Computed values

Within r²SCAN, orthorhombic Li16Cu32GaGe3Si12 (Fmmm, orthorhombic) is found to have a V/N of 11.8 Å³ per atom.
hexagonal Sc3Au5 (P-62m, hexagonal) was studied in r²SCAN, where its per-atom electron population of the occupied Sc(3d) states equals 1.9, its DOS-weighted average of E − EF over occupied Sc 3d states equals -2.68 eV, its per-atom electron population of the occupied Au(5d) states equals 9.6 and its DOS-weighted average of E − EF over occupied Au 5d states equals -5.15 eV.
La6GeP2Se3 (C2/m) was studied in r²SCAN+rVV10, where its real part of the dielectric constant at a wavelength of 633 nm equals 4.7 and its imaginary part of the dielectric function at 633 nm equals 4.2.
Within r²SCAN+rVV10, trigonal Gd2SnI2 (P-3m1, trigonal) (evaluated at temperature T = 300 K) is found to have a κL along a of 5.0 W/mK, a κph ∥ b of 5.0 W/mK and a κL along c of 0.69 W/mK.
Within r²SCAN, the (2 0 1) face of orthorhombic La2AcNi6B6C3 (Fmmm, orthorhombic) (spin-paired calculation) is found to have a γ_surf of 1.42 J/m^2.
monoclinic SrIrCl6 (C2/c, monoclinic) was studied in r²SCAN+rVV10, where its product of resistivity and electron mean free path along the least favourable axis equals 187 ×10⁻¹⁶ Ω m² and its transport spin polarisation equals -100 %.
Within PBEsol, AlVCl6 (R-3) is found to have a V/N of 20.2 Å³ per atom.
The Cu interstitial in cubic barium difluoride (Fm-3m, cubic) (at the chemical potential limit most favorable to the defect) was studied in r²SCAN with HSE06 band edges, where its defect formation energy E^f for a mid-gap Fermi level equals 2.45 eV.
Within r²SCAN+rVV10, triclinic C26H30N2NiO4P2S4 (P-1, triclinic) is found to have a mean net atomic charge of N from Bader analysis of -1.33 e, a mean net atomic charge of H from Bader analysis of 0.07 e, a mean net atomic charge of Ni from Bader analysis of 1.02 e, a mean net atomic charge of C from Bader analysis of 0.12 e, a mean net atomic charge of P from Bader analysis of 2.65 e and a mean net atomic charge of O from Bader analysis of -1.26 e.
Sc2Cl3 (C2/m) was studied in r²SCAN+rVV10, where its electron effective mass me* along the b direction equals 1.6 m₀, its electron effective mass at 15° from the c axis equals 3.8 m₀ and its effective mass of conduction electrons along a direction inclined 15° to the reciprocal lattice vector a* equals 6.3 m₀.
tetragonal LaSbO (I4/mmm, tetragonal) was studied in r²SCAN, where its real part of the dielectric constant at a wavelength of 633 nm equals -2.9 and its imaginary part of the dielectric function at 633 nm equals 1.8.
Within r²SCAN, orthorhombic Fe14CoAl (Cmmm, orthorhombic) is found to have a maximum on-site magnetic moment of 2.83 μ_B, a magnetisation μ0M of 2.38 T, an abs((N_↑ − N_↓)/(N_↑ + N_↓)) at EF of 37 % and an energetic preference for ferromagnetism over the lowest-lying alternative ordering of 99 meV per magnetic atom.